Al1 C1 Cr1 Ti1 in P-3m1 by rSCAN => calculated band-gap energy 0.00 eV
baddeleyite titanium(IV) oxide, point defect H_i by r2SCAN with HSE06 band edges (remark: further charges may be stable) => emission FWHM at room temperature for hole capture in charge state 0 0.46 eV
Sb1 Te1 U1 in P4/nmm by r2SCAN+rVV10 => ħω_p (intraband, unscreened) 3.67 eV, minimum unscreened ħω_p over polarizations 0.55 eV, energy of the lowest-lying plasmon 15.90 eV, solar absorptance of an opaque sample 53 %, visible light transmission (VLT) through a 10 nm film 49 %, hyperbolic window width 0.37 eV
γ-dicalcium germanate, point defect Vac_Ca, 4a site at (0, 0, 0) by HSE06 hybrid DFT (remark: further charges may be stable) => (2+/+) defect level above the top of the valence band 0.74 eV, (2+/+) defect level below the bottom of the conduction band 4.75 eV, (+/-) defect level above the top of the valence band 1.47 eV, (+/-) defect level below the bottom of the conduction band 4.02 eV, (-/2-) defect level above the top of the valence band 1.61 eV, (-/2-) defect level below the bottom of the conduction band 3.88 eV
VCoB in Cmcm by r2SCAN meta-GGA => g(E_F) 0.62 per eV per atom
Mn1 Ti2 V2 in I4/mmm by r2SCAN meta-GGA => bulk modulus B_0 108 GPa
Pd3 Y4 Zn1 in Pmm2 by r2SCAN meta-GGA => ħω_p 3.31 eV, rms Fermi velocity ⟨v_F²⟩^(1/2) 4.07 ×10⁵ m/s, λ × ρ_0 20.3 ×10⁻¹⁶ Ω m², minimum plasma frequency 2.43 eV, ħω_p (max) 3.77 eV, ρλ along the most favorable axis 15.9 ×10⁻¹⁶ Ω m²
Hf1 Y1 Zn4 in Pmmm by r2SCAN meta-GGA => reflectance dip wavelength 420 nm, reflectance R(λ_dip) 36 %
GdAgOTe in P4/nmm by HSE06 hybrid DFT (remark: without LO-TO splitting) => highest-frequency Γ mode without LO–TO splitting 446 1/cm
GdSbTe in P4/nmm by r2SCAN+rVV10 => cohesion energy 4.51 eV/atom, volumetric mass density 7.95 g/cm^3, spin-orbit-corrected formation energy per atom -1.316 eV/atom
ordered Rb0.25K0.25Na0.5Br in P2/m by r2SCAN+rVV10 => ΔE_f -1.87 eV/atom
Y6Mg5Sb in Cmmm by r2SCAN meta-GGA => g(E_F) 0.78 per eV per atom
Bi2 Ca2 Cd1 in Cmc21, lattice fixed to that of Sr2CdBi2 by PET-OMat-S (machine-learned potential) => lowest Γ-point phonon frequency excluding acoustic modes (imaginary reported as negative) 11.46 1/cm
As1 Te3 V3 in P63/m by r2SCAN meta-GGA => vanadium phonon band centre 213 1/cm, arsenic phonon band centre 174 1/cm, tellurium phonon band centre 117 1/cm
Rh1 Se4 in P21/c by r2SCAN+rVV10 => ħω_p 2.21 eV, rms Fermi velocity ⟨v_F²⟩^(1/2) 2.89 ×10⁵ m/s, λ × ρ_0 31.8 ×10⁻¹⁶ Ω m², minimum plasma frequency 0.89 eV, ħω_p (max) 2.98 eV, ρλ along the most favorable axis 18.9 ×10⁻¹⁶ Ω m²
calcium triphosphide in P-1, holes by r2SCAN+SOC (remark: The undoped crystal's own electrons and holes change the coefficient by 10 μV/K or more up to 10¹⁹ per cm³ at 300 K, up to 10²⁰ at 600 K and up to 10²⁰ at 900 K, and the second set's often at heavier doping and lower temperature too. Those values, of which some even have their sign reversed, hang on the gap, and on giving electrons and holes the same relaxation time. r2SCAN usually makes a gap too narrow. HSE06 gives these bands a gap of 0.33 eV) => largest ratio of power factor to scattering time at room temperature with a thermopower of at least 100 μV/K in magnitude 5.3 ×10¹⁰ W/(m K² s)
a-Se0.72As0.15Ge0.13 by r2SCAN+rVV10 (remark: a learned potential made the glass) => ion-clamped dielectric constant 6.90, static dielectric constant 9.44
Ba2 La1 Se6 Ta1 in R-3 by r2SCAN+D3(BJ)-ATM => average volume per atom 30.4 A^3/atom
Ge1 Pt1 Yb1 in Pnma by OFR2 => density of states within about 0.4 eV of the Fermi energy 0.470 states/eV per atom
SiSe2 in P21/c by r2SCAN+rVV10 => pressure coefficient of the band gap dE_g/dP -92.9 meV/GPa, calculated dE_g/d ln V 1.36 eV, calculated volume deformation potential of the minimum direct band gap 1.42 eV, hydrostatic bulk modulus 14.6 GPa
Ce4Rh4Si3 in C2/c by r2SCAN meta-GGA => elastic constant C46 8.1 GPa
yttrium monoaluminate in Pnma by PBE+D3 => elastic modulus C33 363 GPa, elastic modulus C44 136 GPa, elastic modulus C66 159 GPa
face-centered cubic elemental tantalum by DFT-LDA (remark: doubtful: the cell is unstable against strain in DFT) => elastic modulus C11 80.87 GPa, elastic modulus C12 274.7 GPa, elastic modulus C44 25.25 GPa
Rh2O3(II)-type aluminium oxide, Al 2p3/2 core level by HSE06 hybrid DFT => binding energy relative to the valence band maximum 71.08 eV
Ba2 Hf1 S2 Te2 in I4/mmm, calculated at 300 K by r2SCAN+rVV10 => Λ_median of heat-carrying phonons 22 nm, median group velocity of heat-carrying phonons 1.8 km s⁻¹, median lifetime of heat-carrying phonons 11 ps
Hf1 Se3 Tl2 in P21/m, point defect N_Se, 2e (0.69, 0.25, 0.01) by HSE06 hybrid DFT => acceptor ionization energy (0/-) 0.00 eV, (0/-) defect level below the bottom of the conduction band 1.02 eV
Ga8 Mn1 Zr2 in P4/mmm by r2SCAN meta-GGA (remark: metallic, and in good metals electrons carry most of the heat) => Pugh ratio (K/G) 2.11, longitudinal speed of sound 4.75 km s⁻¹, transverse acoustic velocity 2.56 km s⁻¹, mean sound speed 2.86 km s⁻¹, Debye characteristic temperature 333 K, minimum phonon thermal conductivity 0.84 W/(m·K)
O9 S2 Sb2 in P41212 by r2SCAN+SOC => r2SCAN-calculated gap including spin-orbit effects 4.64 eV
Al1 F1 O3 Sr2 in P4/nmm by r2SCAN meta-GGA => rigidity modulus 66.5 GPa, E 168 GPa, Poisson's ratio 0.26, volumetric mass density 4.88 g/cm^3, hydrostatic bulk modulus 117 GPa, universal anisotropy factor A_U 0.60
ZnSnSb2 (110) deposited on CdSnAs2 (110) by r2SCAN+rVV10 (remark: not checked against measurements) => valence band discontinuity ΔE_v (positive if higher in ZnSnSb2) 0.58 eV, conduction band discontinuity ΔE_c (positive if higher in ZnSnSb2) 0.63 eV
Ti5CuGa4 in P4/mmm by r2SCAN meta-GGA => number of electrons in occupied 3d states per Ti atom 3.0, titanium 3d band centre (filled states only, Fermi level at zero) -1.57 eV, number of electrons in occupied 3d states per Cu atom 9.6, copper 3d band centre (filled states only, Fermi level at zero) -3.41 eV, number of electrons in occupied 4s states per Ga atom 1.1, gallium 4s band centre (filled states only, Fermi level at zero) -7.02 eV
a-Ga0.9Ta0.1O1.6/monolayer MoSe2 stack by r2SCAN meta-GGA (remark: a learned potential made the glass; this method failed its lab check) => density of the dielectric 5.437 g/cm^3, relative permittivity of the insulating film at optical frequencies 3.499